First-principles data

crystal; symmetry; theory; valence spin splitting [meV]; valence spin splitting coefficient α [eV Å]; conduction spin splitting [meV]; conduction spin splitting coefficient α [eV Å]
monoclinic PbBiO(AsO₄); C2/m; r2SCAN + SOC; 0.00; 0.00; 0.00; 0.00
monoclinic Ag₂CdGeTe₃Se; Cm; r2SCAN + SOC; 120; 3.1; 70; 2.0